compound  space group  method  result
Co4TaGe6  #121  PET-OMat-S (machine-learned potential)  stiffness matrix element C44 54.54 GPa; Voigt-Reuss-Hill Poisson ratio ν_VRH 0.300; polycrystalline longitudinal elastic wave velocity vl 5.127 km/s; S-wave velocity of the polycrystalline material 2.740 km/s; θD^el 370.8 K
Hf6MnAs2  P-62m  PET-OMat-S (machine-learned potential)  stiffness matrix element C44 78.70 GPa; Voigt-Reuss-Hill Poisson ratio ν_VRH 0.301; polycrystalline longitudinal elastic wave velocity vl 4.084 km/s; S-wave velocity of the polycrystalline material 2.178 km/s; θD^el 271.9 K
BiZnCsF6  #149  PET-MAD-S 1.6 (machine-learned potential)  stiffness matrix element C44 11.09 GPa; Voigt-Reuss-Hill Poisson ratio ν_VRH 0.386; polycrystalline longitudinal elastic wave velocity vl 2.907 km/s; S-wave velocity of the polycrystalline material 1.252 km/s; θD^el 152.9 K
Ga5NAs4  #119  PBEsol  stiffness matrix element C44 56.43 GPa; Voigt-Reuss-Hill Poisson ratio ν_VRH 0.262; Vickers hardness HV from an empirical formula 6.897 GPa; polycrystalline longitudinal elastic wave velocity vl 5.067 km/s; S-wave velocity of the polycrystalline material 2.878 km/s; θD^el 351.3 K
Bi2VZr3Ta3  #189  PET-OMat-S (machine-learned potential)  stiffness matrix element C44 61.72 GPa; Voigt-Reuss-Hill Poisson ratio ν_VRH 0.367; polycrystalline longitudinal elastic wave velocity vl 3.686 km/s; S-wave velocity of the polycrystalline material 1.689 km/s; θD^el 205.1 K
Hg2BeSe2Te  #156  MACE-MPA-0 (machine-learned potential)  stiffness matrix element C44 13.92 GPa; Voigt-Reuss-Hill Poisson ratio ν_VRH 0.337; polycrystalline longitudinal elastic wave velocity vl 3.181 km/s; S-wave velocity of the polycrystalline material 1.578 km/s; θD^el 174.1 K
MoAsF6  #148  MACE-MPA-0 (machine-learned potential)  stiffness matrix element C44 38.01 GPa; Voigt-Reuss-Hill Poisson ratio ν_VRH 0.204; polycrystalline longitudinal elastic wave velocity vl 3.905 km/s; S-wave velocity of the polycrystalline material 2.382 km/s; θD^el 312.5 K
InAgLaMg  #216  LDA  stiffness matrix element C44 24.79 GPa; Voigt-Reuss-Hill Poisson ratio ν_VRH 0.360; polycrystalline longitudinal elastic wave velocity vl 3.688 km/s; S-wave velocity of the polycrystalline material 1.726 km/s; θD^el 202.8 K
Ni3LiC  #221  PBEsol  stiffness matrix element C44 28.12 GPa; maximum local spin moment 0.155 μ_B; Voigt-Reuss-Hill Poisson ratio ν_VRH 0.362; polycrystalline longitudinal elastic wave velocity vl 6.327 km/s; S-wave velocity of the polycrystalline material 2.943 km/s; θD^el 454.9 K
ordered Mg0.2Hg0.4Zn0.4Te  #119  PET-MAD-S 1.6 (machine-learned potential)  stiffness matrix element C44 22.54 GPa; Voigt-Reuss-Hill Poisson ratio ν_VRH 0.328; polycrystalline longitudinal elastic wave velocity vl 3.192 km/s; S-wave velocity of the polycrystalline material 1.615 km/s; θD^el 169.4 K
ordered Cd0.25Zn0.75S0.625Te0.375  #156  Stillinger-Weber (force field)  stiffness matrix element C44 27.56 GPa; Voigt-Reuss-Hill Poisson ratio ν_VRH 0.332; polycrystalline longitudinal elastic wave velocity vl 5.199 km/s; S-wave velocity of the polycrystalline material 2.607 km/s; θD^el 301.1 K
Pt8Ta  #139  SevenNet-0 (machine-learned potential)  stiffness matrix element C44 52.80 GPa; Voigt-Reuss-Hill Poisson ratio ν_VRH 0.420; polycrystalline longitudinal elastic wave velocity vl 3.769 km/s; S-wave velocity of the polycrystalline material 1.401 km/s; θD^el 188.5 K